Calculated properties

crystal  symmetry  method  result
Ag₂Te₂Se  No. 12  r2SCAN meta-GGA  unit cell volume (10 atoms) 263.4 Å³
barium mercury antimonide (BaHg₄Sb₂)  No. 12  N12  conventional cell volume (Z = 2) 394.0 Å³
Cd4Te3Se  I-42m  HSE06 hybrid DFT  cell volume 540.8 Å³; number of formula units Z 2; volume per atom 33.80 Å³
MoSi₃C₄  No. 156  PET-OMAD-S (machine-learned potential)  cell volume (8 atoms) 87.26 Å³